r²SCAN gives LaNiIrSnP (P4/nmm, no. 129) a unscreened plasma energy of free electrons of 3.24 eV, a least unscreened plasma energy over polarisations of 2.41 eV, a lowest plasmon of 16.13 eV, a sunlight absorbed by an opaque piece of 48 %, a daylight through a 10 nm film of 30 % and a width of hyperbolic range of 0.00 eV. r²SCAN gives YIr2GeSi (P4/nmm, no. 129) a unscreened plasma energy of free electrons of 4.02 eV, a least unscreened plasma energy over polarisations of 2.12 eV, a lowest plasmon of 19.38 eV, a plasmonic quality −ε1/ε2 at 633 nm of 0.20, a sunlight absorbed by an opaque piece of 45 % and a daylight through a 10 nm film of 30 %. r²SCAN gives BaAuZnSn2 (I-4m2, no. 119) a unscreened plasma energy of free electrons of 4.77 eV, a least unscreened plasma energy over polarisations of 4.44 eV, a lowest plasmon of 11.27 eV, a sunlight absorbed by an opaque piece of 43 %, a daylight through a 10 nm film of 18 % and a width of hyperbolic range of 0.00 eV. r²SCAN gives TmCuAs2 (P4/nmm) a unscreened plasma energy of free electrons of 5.41 eV, a least unscreened plasma energy over polarisations of 1.30 eV, a lowest plasmon of 17.46 eV, a sunlight absorbed by an opaque piece of 45 %, a daylight through a 10 nm film of 37 % and a width of hyperbolic range of 0.95 eV. r²SCAN predicts that NbCo3B2 (P6/mmm, no. 191) has a unscreened plasma energy of free electrons of 4.87 eV, a least unscreened plasma energy over polarisations of 3.05 eV, a lowest plasmon of 16.93 eV, a plasmonic quality −ε1/ε2 at 633 nm of 0.14, a sunlight absorbed by an opaque piece of 37 % and a daylight through a 10 nm film of 21 %. r²SCAN predicts that Rh2CuSb (I4/mmm) has a unscreened plasma energy of free electrons of 5.98 eV, a least unscreened plasma energy over polarisations of 5.17 eV, a lowest plasmon of 18.24 eV, a plasmonic quality −ε1/ε2 at 633 nm of 0.09, a sunlight absorbed by an opaque piece of 42 % and a daylight through a 10 nm film of 28 %. r²SCAN gives Sc2Mo4Si5 (Ibam) a unscreened plasma energy of free electrons of 2.38 eV, a least unscreened plasma energy over polarisations of 1.59 eV, a lowest plasmon of 19.90 eV, a sunlight absorbed by an opaque piece of 48 %, a daylight through a 10 nm film of 19 % and a width of hyperbolic range of 0.00 eV. r2SCAN+rVV10 predicts that Ag2CuSbTe4 (I-42m) has a unscreened plasma energy of free electrons of 2.08 eV, a least unscreened plasma energy over polarisations of 1.70 eV, a lowest plasmon of 13.95 eV, a sunlight absorbed by an opaque piece of 66 %, a daylight through a 10 nm film of 45 % and a width of hyperbolic range of 0.00 eV. r²SCAN gives C14 Laves phase NbFe2 (P6_3/mmc, no. 194) a unscreened plasma energy of free electrons of 2.79 eV, a sunlight absorbed by an opaque piece of 38 %, a daylight through a 10 nm film of 14 % and a mean interband ε2 from 800 to 2500 nm of 47. r²SCAN gives CuAg2Al6 (Immm) a unscreened plasma energy of free electrons of 7.25 eV, a least unscreened plasma energy over polarisations of 6.52 eV, a lowest plasmon of 14.94 eV, a sunlight absorbed by an opaque piece of 31 %, a daylight through a 10 nm film of 31 % and a width of hyperbolic range of 0.00 eV. r²SCAN gives LaPtIn2 (Cmcm) a unscreened plasma energy of free electrons of 4.55 eV, a least unscreened plasma energy over polarisations of 2.80 eV, a lowest plasmon of 12.14 eV, a plasmonic quality −ε1/ε2 at 633 nm of 0.12, a sunlight absorbed by an opaque piece of 43 % and a daylight through a 10 nm film of 33 %. r²SCAN gives W2Rh5Pt (Amm2, no. 38) a unscreened plasma energy of free electrons of 3.76 eV, a least unscreened plasma energy over polarisations of 3.70 eV, a sunlight absorbed by an opaque piece of 37 %, a daylight through a 10 nm film of 8 %, a width of hyperbolic range of 0.00 eV and a mean interband ε2 from 800 to 2500 nm of 42. r2SCAN+rVV10 gives Sr2YScSe4 (P2/m, no. 10) a unscreened plasma energy of free electrons of 3.85 eV, a least unscreened plasma energy over polarisations of 3.27 eV, a lowest plasmon of 1.92 eV, a width of clear window above plasmon of 0.00 eV, a sunlight absorbed by an opaque piece of 60 % and a daylight through a 10 nm film of 87 %. r²SCAN gives Y4Pt3Si (Pmm2, no. 25) a unscreened plasma energy of free electrons of 3.44 eV, a least unscreened plasma energy over polarisations of 1.89 eV, a lowest plasmon of 13.63 eV, a sunlight absorbed by an opaque piece of 45 %, a daylight through a 10 nm film of 29 % and a width of hyperbolic range of 0.00 eV. r²SCAN gives Ba2CuAu2 (C2/m, no. 12) a unscreened plasma energy of free electrons of 2.87 eV, a least unscreened plasma energy over polarisations of 2.51 eV, a lowest plasmon of 7.65 eV, a plasmonic quality −ε1/ε2 at 633 nm of 0.45, a sunlight absorbed by an opaque piece of 46 % and a daylight through a 10 nm film of 43 %. r²SCAN predicts that La7Ni3 (P6_3mc, no. 186) has a unscreened plasma energy of free electrons of 1.86 eV, a least unscreened plasma energy over polarisations of 1.72 eV, a lowest plasmon of 10.43 eV, a plasmonic quality −ε1/ε2 at 633 nm of 0.43, a sunlight absorbed by an opaque piece of 33 % and a daylight through a 10 nm film of 23 %. r²SCAN gives Y2CuAg (Amm2, no. 38) a unscreened plasma energy of free electrons of 3.70 eV, a least unscreened plasma energy over polarisations of 3.40 eV, a lowest plasmon of 11.61 eV, a plasmonic quality −ε1/ε2 at 633 nm of 1.0, a sunlight absorbed by an opaque piece of 37 % and a daylight through a 10 nm film of 45 %. r²SCAN predicts that HfAgAuIn (F-43m, no. 216) has a unscreened plasma energy of free electrons of 5.25 eV, a lowest plasmon of 12.42 eV, an interband onset of 0.40 eV, a sunlight absorbed by an opaque piece of 45 %, a daylight through a 10 nm film of 21 % and a mean interband ε2 from 800 to 2500 nm of 16. r²SCAN gives LaMg4 (Immm, no. 71) a unscreened plasma energy of free electrons of 4.26 eV, a least unscreened plasma energy over polarisations of 3.47 eV, a lowest plasmon of 11.05 eV, a plasmonic quality −ε1/ε2 at 633 nm of 1.0, a sunlight absorbed by an opaque piece of 27 % and a daylight through a 10 nm film of 24 %. r²SCAN predicts that Sr3Cu4Ga4 (Immm) has a unscreened plasma energy of free electrons of 4.24 eV, a least unscreened plasma energy over polarisations of 2.85 eV, a lowest plasmon of 11.97 eV, a plasmonic quality −ε1/ε2 at 633 nm of 1.0, a sunlight absorbed by an opaque piece of 32 % and a daylight through a 10 nm film of 40 %. r²SCAN predicts that Hf2AgIn (P4/mmm, no. 123) has a unscreened plasma energy of free electrons of 4.56 eV, a least unscreened plasma energy over polarisations of 3.80 eV, a lowest plasmon of 13.34 eV, a plasmonic quality −ε1/ε2 at 633 nm of 0.39, a sunlight absorbed by an opaque piece of 41 % and a daylight through a 10 nm film of 34 %. r²SCAN predicts that BaPd4SnAs2 (P4/mmm, no. 123) has a unscreened plasma energy of free electrons of 4.34 eV, a least unscreened plasma energy over polarisations of 3.58 eV, a lowest plasmon of 12.48 eV, a plasmonic quality −ε1/ε2 at 633 nm of 0.67, a sunlight absorbed by an opaque piece of 41 % and a daylight through a 10 nm film of 45 %. r²SCAN predicts that Ba2AgZn3Al4 (P-4m2) has a unscreened plasma energy of free electrons of 4.69 eV, a least unscreened plasma energy over polarisations of 3.99 eV, a lowest plasmon of 11.07 eV, a plasmonic quality −ε1/ε2 at 633 nm of 0.10, a sunlight absorbed by an opaque piece of 38 % and a daylight through a 10 nm film of 26 %. r²SCAN gives Pd3GaSb (P2_1/m, no. 11) a unscreened plasma energy of free electrons of 4.65 eV, a least unscreened plasma energy over polarisations of 3.71 eV, a lowest plasmon of 14.28 eV, a plasmonic quality −ε1/ε2 at 633 nm of 0.34, a sunlight absorbed by an opaque piece of 37 % and a daylight through a 10 nm film of 27 %. r²SCAN predicts that Y2Pt4AuGe3 (P-4m2) has a unscreened plasma energy of free electrons of 4.02 eV, a least unscreened plasma energy over polarisations of 2.95 eV, a lowest plasmon of 15.56 eV, a plasmonic quality −ε1/ε2 at 633 nm of 0.33, a sunlight absorbed by an opaque piece of 43 % and a daylight through a 10 nm film of 40 %. r²SCAN predicts that Sc2PdGe (Fm-3m, no. 225) has a unscreened plasma energy of free electrons of 4.10 eV, a lowest plasmon of 13.73 eV, a sunlight absorbed by an opaque piece of 51 %, a daylight through a 10 nm film of 40 % and a mean interband ε2 from 800 to 2500 nm of 24. r²SCAN gives Au4Al (I4/m, no. 87) a unscreened plasma energy of free electrons of 7.69 eV, a least unscreened plasma energy over polarisations of 7.47 eV, a plasmonic quality −ε1/ε2 at 633 nm of 1.4, a sunlight absorbed by an opaque piece of 23 %, a daylight through a 10 nm film of 35 % and a width of hyperbolic range of 0.00 eV. r²SCAN predicts that FeRu (P4/mmm, no. 123) has a unscreened plasma energy of free electrons of 4.23 eV, a least unscreened plasma energy over polarisations of 2.30 eV, a lowest plasmon of 9.25 eV, a plasmonic quality −ε1/ε2 at 633 nm of 0.11, a sunlight absorbed by an opaque piece of 34 % and a daylight through a 10 nm film of 12 %. r²SCAN gives LaRh5P2 (Immm, no. 71) a unscreened plasma energy of free electrons of 3.64 eV, a least unscreened plasma energy over polarisations of 3.17 eV, a lowest plasmon of 16.05 eV, a plasmonic quality −ε1/ε2 at 633 nm of 0.00, a sunlight absorbed by an opaque piece of 42 % and a daylight through a 10 nm film of 21 %. r²SCAN predicts that Ti3NbGe2C2 (P3m1, no. 156) has a unscreened plasma energy of free electrons of 4.60 eV, a least unscreened plasma energy over polarisations of 3.36 eV, a lowest plasmon of 20.68 eV, a sunlight absorbed by an opaque piece of 45 %, a daylight through a 10 nm film of 28 % and a width of hyperbolic range of 0.00 eV. r²SCAN gives purple plague (AuAl2) a unscreened plasma energy of free electrons of 7.72 eV, a lowest plasmon of 2.23 eV, a width of clear window above plasmon of 0.00 eV, a plasmonic quality −ε1/ε2 at 633 nm of 2.7, a sunlight absorbed by an opaque piece of 29 % and a daylight through a 10 nm film of 73 %. r²SCAN predicts that CaZnAl (R-3m, no. 166) has a unscreened plasma energy of free electrons of 3.80 eV, a least unscreened plasma energy over polarisations of 3.34 eV, a lowest plasmon of 12.58 eV, a plasmonic quality −ε1/ε2 at 633 nm of 0.86, a sunlight absorbed by an opaque piece of 30 % and a daylight through a 10 nm film of 30 %.